Calculated properties

rhombohedral BaLaScHfO<sub>6</sub> (R3) by r²SCAN -> total (electronic + ionic) dielectric constant 17.8
monoclinic Ag<sub>3</sub>Rh(PO<sub>4</sub>)<sub>2</sub> (C2/m) by r²SCAN -> electron occupation of the 2p subshell per oxygen atom 5.0, centre of gravity of the occupied O 2p states with respect to the top of the valence band -4.61 eV
trigonal ZrSn<sub>3</sub>S<sub>7</sub>Te (P3m1), under uniaxial strain of +0.8% in the [1-100] direction by HSE -> calculated VBM–CBM gap 0.00 eV
In2Al2PSb3 (P3m1) by PET-OMAD-S (machine-learned potential) -> lowest optical-branch frequency at the BZ center (negative for an imaginary mode) 28.55 1/cm, orientation-averaged phonon thermal conductivity at 300 K 3.708 W/(m·K), lattice thermal conductivity κ<sub>⊥</sub> (normal to c) at 300 K 4.540 W/(m·K), lattice thermal conductivity parallel to c (300 K) 2.042 W/(m·K), isotopically pure lattice thermal conductivity κ<sub>pure</sub> at 300 K, averaged over x, y and z 3.719 W/(m·K)
tetragonal Cs<sub>2</sub>PdSe<sub>8</sub> (I4<sub>1</sub>/acd) by r2SCAN+rVV10 -> hole eff. mass (ab plane) 1.6 mₑ, hole effective mass along the c axis 3.1 mₑ
calomel (dimercury dichloride) by BEEF-vdW -> unit-cell edge length a 4.879 Å, unit cell dimension c 11.194 Å; vs measured: a = 4.478, c = 10.91 Å (calomel, 299 K, X-ray diffraction)
monoclinic Ag<sub>2</sub>Sc<sub>2</sub>S<sub>3</sub>Se (C2) by r²SCAN -> ⟨d⟩ from the Sc site to its 4 NNs 2.478 Å
La3Pd3In2Sn (Amm2) by r²SCAN -> electronic density of states N(E<sub>F</sub>) with SO coupling 0.64 per eV per atom
orthorhombic RbCu<sub>2</sub>VS<sub>4</sub> (Ama2) by r²SCAN -> NLO coefficient d<sub>powder</sub> 7.86 pm/V, maximum SHG coefficient d for parallel pump and harmonic polarizations 12.8 pm/V, Miller's ratio 0.092 pm/V
cuprite dicopper oxide, N<sub>O</sub>–Cl<sub>O</sub> center by HSE (remark: Cl_O–N_O(-1) has rearranged away from the named sites; Cl_O–N_O can rearrange into a lower defect; the host may rearrange around Cl_O(-1)) -> binding energy E<sub>b</sub> (Fermi energy at the conduction band edge, energy released on pairing) -0.20 eV
trigonal Cu<sub>3</sub>AmS<sub>3</sub> (P-31m) by r²SCAN -> electronic density of states N(E<sub>F</sub>) with SO coupling 0.56 per eV per atom
tetragonal Y<sub>2</sub>Pd<sub>3</sub>GaSi<sub>4</sub> (P-4m2) by r²SCAN -> heat of formation -0.82 eV/atom
Ag2MgSnS4 (I-4), at 300 K by r²SCAN -> lattice contribution to the thermal conductivity along a within one grain of size 100 nm 0.60 W/(m·K), phonon thermal conductivity in the b direction inside one 100 nm grain 0.60 W/(m·K), intragranular κ<sub>lat</sub> along the c axis (grain size 100 nm) 0.54 W/(m·K)
tetragonal Zr<sub>3</sub>Nb<sub>2</sub>Ge<sub>3</sub> (P4bm) by r²SCAN -> calculated VBM–CBM gap 0.00 eV
orthorhombic Mg<sub>6</sub>GaSn (Amm2) by r²SCAN -> density of states N(E) averaged over approximately E<sub>F</sub> ± 0.2 eV 0.310 states/eV per atom
orthorhombic CaB<sub>4</sub>S<sub>7</sub> (Pmn2<sub>1</sub>), S<sub>B</sub>, 4b (0.12, 0.67, 0.37) by r2SCAN with HSE06 band edges (remark: further charges may be stable) -> (+3/+2) triple donor level above the valence band 0.46 eV, (+3/+2) triple donor level below the conduction band 3.32 eV, (+2/+1) double donor level above the valence band 0.68 eV, (+2/+1) double donor level below the conduction band 3.10 eV, (+1/0) donor level above the valence band 1.34 eV, (+1/0) donor level below the conduction band 2.44 eV